According to r2SCAN, K2Cu3P4O12F4 [P21/c] has an isochoric heat capacity (50 K) of 100 J/(mol K), an isochoric heat capacity (100 K) of 215 J/(mol K), an isochoric heat capacity (200 K) of 352 J/(mol K), an isochoric heat capacity (298 K) of 435 J/(mol K), an isochoric heat capacity (600 K) of 550 J/(mol K) and an isochoric heat capacity (1000 K) of 592 J/(mol K).
According to r2SCAN, CaB5O7F3 [Cmc21] has an isochoric heat capacity (50 K) of 30 J/(mol K), an isochoric heat capacity (100 K) of 80 J/(mol K), an isochoric heat capacity (200 K) of 158 J/(mol K), an isochoric heat capacity (298 K) of 218 J/(mol K), an isochoric heat capacity (600 K) of 320 J/(mol K) and an isochoric heat capacity (1000 K) of 365 J/(mol K).
According to r2SCAN+rVV10, BaSrAgSb [F-43m] has an isochoric heat capacity (50 K) of 66.8 J/(mol K), an isochoric heat capacity (100 K) of 89.2 J/(mol K), an isochoric heat capacity (200 K) of 96.8 J/(mol K), an isochoric heat capacity (298 K) of 98.4 J/(mol K), an isochoric heat capacity (600 K) of 99.6 J/(mol K) and an isochoric heat capacity (1000 K) of 99.6 J/(mol K).
At the r2SCAN level, PrAlO3 [R-3c] shows an isochoric heat capacity (50 K) of 12.0 J/(mol K), an isochoric heat capacity (100 K) of 33.0 J/(mol K), an isochoric heat capacity (200 K) of 70.5 J/(mol K), an isochoric heat capacity (298 K) of 92.0 J/(mol K), an isochoric heat capacity (600 K) of 114.5 J/(mol K) and an isochoric heat capacity (1000 K) of 121.0 J/(mol K).
According to r2SCAN, RhSnS [P21/c] has an isochoric heat capacity (50 K) of 15.3 J/(mol K), an isochoric heat capacity (100 K) of 40.2 J/(mol K), an isochoric heat capacity (200 K) of 61.5 J/(mol K), an isochoric heat capacity (298 K) of 68.4 J/(mol K), an isochoric heat capacity (600 K) of 73.2 J/(mol K) and an isochoric heat capacity (1000 K) of 74.1 J/(mol K).
According to r2SCAN, Ba4Al5 [P63/mmc] has an isochoric heat capacity (50 K) of 91.8 J/(mol K), an isochoric heat capacity (100 K) of 157.5 J/(mol K), an isochoric heat capacity (200 K) of 201.6 J/(mol K), an isochoric heat capacity (298 K) of 213.3 J/(mol K), an isochoric heat capacity (600 K) of 221.4 J/(mol K) and an isochoric heat capacity (1000 K) of 223.2 J/(mol K).
At the r2SCAN level, YScOSe2 [P4/nmm] shows an isochoric heat capacity (50 K) of 33.0 J/(mol K), an isochoric heat capacity (100 K) of 69.5 J/(mol K), an isochoric heat capacity (200 K) of 100.5 J/(mol K), an isochoric heat capacity (298 K) of 111.5 J/(mol K), an isochoric heat capacity (600 K) of 121.0 J/(mol K) and an isochoric heat capacity (1000 K) of 123.5 J/(mol K).
According to r2SCAN+rVV10, CuCrP2S6 [P21/c] has an isochoric heat capacity (50 K) of 44 J/(mol K), an isochoric heat capacity (100 K) of 106 J/(mol K), an isochoric heat capacity (200 K) of 179 J/(mol K), an isochoric heat capacity (298 K) of 210 J/(mol K), an isochoric heat capacity (600 K) of 238 J/(mol K) and an isochoric heat capacity (1000 K) of 245 J/(mol K).
According to r2SCAN, LiCa4B3N6 [Im-3m] has an isochoric heat capacity (50 K) of 27 J/(mol K), an isochoric heat capacity (100 K) of 105 J/(mol K), an isochoric heat capacity (200 K) of 204 J/(mol K), an isochoric heat capacity (298 K) of 249 J/(mol K), an isochoric heat capacity (600 K) of 305 J/(mol K) and an isochoric heat capacity (1000 K) of 329 J/(mol K).
At the r2SCAN+U level, FeSb2O6 [P42/mnm] shows an isochoric heat capacity (50 K) of 16.2 J/(mol K), an isochoric heat capacity (100 K) of 59.4 J/(mol K), an isochoric heat capacity (200 K) of 126.9 J/(mol K), an isochoric heat capacity (298 K) of 164.7 J/(mol K), an isochoric heat capacity (600 K) of 206.1 J/(mol K) and an isochoric heat capacity (1000 K) of 216.9 J/(mol K).
According to r2SCAN, CaTaF7 [P21/m] has an isochoric heat capacity (50 K) of 36.9 J/(mol K), an isochoric heat capacity (100 K) of 87.3 J/(mol K), an isochoric heat capacity (200 K) of 153.0 J/(mol K), an isochoric heat capacity (298 K) of 183.6 J/(mol K), an isochoric heat capacity (600 K) of 212.4 J/(mol K) and an isochoric heat capacity (1000 K) of 219.6 J/(mol K).
According to r2SCAN, Cs3AuGe4 [Pmmn] has an isochoric heat capacity (50 K) of 119.2 J/(mol K), an isochoric heat capacity (100 K) of 164.0 J/(mol K), an isochoric heat capacity (200 K) of 188.0 J/(mol K), an isochoric heat capacity (298 K) of 194.4 J/(mol K), an isochoric heat capacity (600 K) of 198.4 J/(mol K) and an isochoric heat capacity (1000 K) of 199.2 J/(mol K).
At the r2SCAN+rVV10 level, CsAu3Se2 [P-3m1] shows an isochoric heat capacity (50 K) of 91.8 J/(mol K), an isochoric heat capacity (100 K) of 121.8 J/(mol K), an isochoric heat capacity (200 K) of 140.4 J/(mol K), an isochoric heat capacity (298 K) of 145.2 J/(mol K), an isochoric heat capacity (600 K) of 148.8 J/(mol K) and an isochoric heat capacity (1000 K) of 149.4 J/(mol K).
According to r2SCAN, BaTb2PdO5 [P4/mbm] has an isochoric heat capacity (50 K) of 43.2 J/(mol K), an isochoric heat capacity (100 K) of 100.8 J/(mol K), an isochoric heat capacity (200 K) of 161.1 J/(mol K), an isochoric heat capacity (298 K) of 187.2 J/(mol K), an isochoric heat capacity (600 K) of 213.3 J/(mol K) and an isochoric heat capacity (1000 K) of 220.5 J/(mol K).
At the r2SCAN level, Y2Sn5 [Pmmn] shows an isochoric heat capacity (50 K) of 84.0 J/(mol K), an isochoric heat capacity (100 K) of 140.0 J/(mol K), an isochoric heat capacity (200 K) of 164.5 J/(mol K), an isochoric heat capacity (298 K) of 170.1 J/(mol K), an isochoric heat capacity (600 K) of 173.6 J/(mol K) and an isochoric heat capacity (1000 K) of 174.3 J/(mol K).
At the r2SCAN level, Sn3W(PO4)6 [R3] shows an isochoric heat capacity (50 K) of 85 J/(mol K), an isochoric heat capacity (100 K) of 218 J/(mol K), an isochoric heat capacity (200 K) of 418 J/(mol K), an isochoric heat capacity (298 K) of 544 J/(mol K), an isochoric heat capacity (600 K) of 724 J/(mol K) and an isochoric heat capacity (1000 K) of 796 J/(mol K).
At the r2SCAN level, KCu(CO3)F [Pmc21] shows an isochoric heat capacity (50 K) of 28.7 J/(mol K), an isochoric heat capacity (100 K) of 67.9 J/(mol K), an isochoric heat capacity (200 K) of 105.7 J/(mol K), an isochoric heat capacity (298 K) of 123.9 J/(mol K), an isochoric heat capacity (600 K) of 151.9 J/(mol K) and an isochoric heat capacity (1000 K) of 164.5 J/(mol K).
At the r2SCAN level, Mn3Fe2Si3 [P63/mcm] shows an isochoric heat capacity (50 K) of 22.4 J/(mol K), an isochoric heat capacity (100 K) of 81.6 J/(mol K), an isochoric heat capacity (200 K) of 149.6 J/(mol K), an isochoric heat capacity (298 K) of 173.6 J/(mol K), an isochoric heat capacity (600 K) of 192.8 J/(mol K) and an isochoric heat capacity (1000 K) of 196.8 J/(mol K).
According to r2SCAN, SrCu3Ti4O12 [Im-3] has an isochoric heat capacity (50 K) of 42 J/(mol K), an isochoric heat capacity (100 K) of 140 J/(mol K), an isochoric heat capacity (200 K) of 304 J/(mol K), an isochoric heat capacity (298 K) of 386 J/(mol K), an isochoric heat capacity (600 K) of 466 J/(mol K) and an isochoric heat capacity (1000 K) of 486 J/(mol K).
According to r2SCAN, La3InCrS7 [P1] has an isochoric heat capacity (50 K) of 86 J/(mol K), an isochoric heat capacity (100 K) of 179 J/(mol K), an isochoric heat capacity (200 K) of 256 J/(mol K), an isochoric heat capacity (298 K) of 278 J/(mol K), an isochoric heat capacity (600 K) of 294 J/(mol K) and an isochoric heat capacity (1000 K) of 298 J/(mol K).
At the r2SCAN level, Y2CuP2O [C2/m] shows an isochoric heat capacity (50 K) of 28.8 J/(mol K), an isochoric heat capacity (100 K) of 72.6 J/(mol K), an isochoric heat capacity (200 K) of 116.4 J/(mol K), an isochoric heat capacity (298 K) of 132.6 J/(mol K), an isochoric heat capacity (600 K) of 145.2 J/(mol K) and an isochoric heat capacity (1000 K) of 148.2 J/(mol K).
At the r2SCAN+rVV10 level, Cs4SiTe4 [P-43n] shows an isochoric heat capacity (50 K) of 151.2 J/(mol K), an isochoric heat capacity (100 K) of 189.0 J/(mol K), an isochoric heat capacity (200 K) of 210.6 J/(mol K), an isochoric heat capacity (298 K) of 217.8 J/(mol K), an isochoric heat capacity (600 K) of 222.3 J/(mol K) and an isochoric heat capacity (1000 K) of 224.1 J/(mol K).
According to r2SCAN+U, In2VO5 [Pna21] has an isochoric heat capacity (50 K) of 22.4 J/(mol K), an isochoric heat capacity (100 K) of 62.4 J/(mol K), an isochoric heat capacity (200 K) of 123.2 J/(mol K), an isochoric heat capacity (298 K) of 155.2 J/(mol K), an isochoric heat capacity (600 K) of 185.6 J/(mol K) and an isochoric heat capacity (1000 K) of 194.4 J/(mol K).
According to r2SCAN+U, Sr8V6O19 [C2] has an isochoric heat capacity (50 K) of 112 J/(mol K), an isochoric heat capacity (100 K) of 307 J/(mol K), an isochoric heat capacity (200 K) of 548 J/(mol K), an isochoric heat capacity (298 K) of 663 J/(mol K), an isochoric heat capacity (600 K) of 776 J/(mol K) and an isochoric heat capacity (1000 K) of 805 J/(mol K).
At the r2SCAN level, Na8SnP4 [Fd-3m] shows an isochoric heat capacity (50 K) of 94 J/(mol K), an isochoric heat capacity (100 K) of 208 J/(mol K), an isochoric heat capacity (200 K) of 285 J/(mol K), an isochoric heat capacity (298 K) of 306 J/(mol K), an isochoric heat capacity (600 K) of 320 J/(mol K) and an isochoric heat capacity (1000 K) of 322 J/(mol K).
At the r2SCAN+U level, Ca(VO)2(PO4)2 [Fdd2] shows an isochoric heat capacity (50 K) of 26 J/(mol K), an isochoric heat capacity (100 K) of 92 J/(mol K), an isochoric heat capacity (200 K) of 190 J/(mol K), an isochoric heat capacity (298 K) of 248 J/(mol K), an isochoric heat capacity (600 K) of 326 J/(mol K) and an isochoric heat capacity (1000 K) of 354 J/(mol K).
At the r2SCAN level, CaCuSeF [P4/nmm] shows an isochoric heat capacity (50 K) of 29.6 J/(mol K), an isochoric heat capacity (100 K) of 61.6 J/(mol K), an isochoric heat capacity (200 K) of 86.0 J/(mol K), an isochoric heat capacity (298 K) of 93.2 J/(mol K), an isochoric heat capacity (600 K) of 98.0 J/(mol K) and an isochoric heat capacity (1000 K) of 99.2 J/(mol K).
At the r2SCAN level, Zn2AlCr3S8 [R-3m] shows an isochoric heat capacity (50 K) of 43 J/(mol K), an isochoric heat capacity (100 K) of 141 J/(mol K), an isochoric heat capacity (200 K) of 262 J/(mol K), an isochoric heat capacity (298 K) of 305 J/(mol K), an isochoric heat capacity (600 K) of 337 J/(mol K) and an isochoric heat capacity (1000 K) of 344 J/(mol K).
According to r2SCAN, SrNb2O4 [Pbcm] has an isochoric heat capacity (50 K) of 14.0 J/(mol K), an isochoric heat capacity (100 K) of 44.1 J/(mol K), an isochoric heat capacity (200 K) of 101.5 J/(mol K), an isochoric heat capacity (298 K) of 133.0 J/(mol K), an isochoric heat capacity (600 K) of 162.4 J/(mol K) and an isochoric heat capacity (1000 K) of 170.1 J/(mol K).
At the r2SCAN+U level, LaMnSbO6 [P312] shows an isochoric heat capacity (50 K) of 26.1 J/(mol K), an isochoric heat capacity (100 K) of 64.8 J/(mol K), an isochoric heat capacity (200 K) of 127.8 J/(mol K), an isochoric heat capacity (298 K) of 166.5 J/(mol K), an isochoric heat capacity (600 K) of 206.1 J/(mol K) and an isochoric heat capacity (1000 K) of 217.8 J/(mol K).
At the r2SCAN level, BiScIn2O6 [R3] shows an isochoric heat capacity (50 K) of 36 J/(mol K), an isochoric heat capacity (100 K) of 91 J/(mol K), an isochoric heat capacity (200 K) of 169 J/(mol K), an isochoric heat capacity (298 K) of 204 J/(mol K), an isochoric heat capacity (600 K) of 236 J/(mol K) and an isochoric heat capacity (1000 K) of 245 J/(mol K).
According to r2SCAN, KZn2(BO3)Cl2 [R32] has an isochoric heat capacity (50 K) of 58.5 J/(mol K), an isochoric heat capacity (100 K) of 107.1 J/(mol K), an isochoric heat capacity (200 K) of 151.2 J/(mol K), an isochoric heat capacity (298 K) of 172.8 J/(mol K), an isochoric heat capacity (600 K) of 203.4 J/(mol K) and an isochoric heat capacity (1000 K) of 216.0 J/(mol K).